With HSE06, we obtain for Ba2NiRhO6 (space group Fm-3m) a calculated smallest valence-to-conduction band separation at the same k-point of 1.24 eV.
Calculations on olivine LiNiAsO₄ with r²SCAN+U and HSE06 yield a position of the strongest infrared absorption band of 755 cm-1, an absolute infrared intensity of the most intense band of 491 km/mol, an IR intensity summed over all modes of 3459 km/mol and a maximum polar LO phonon wavenumber of 908 cm-1.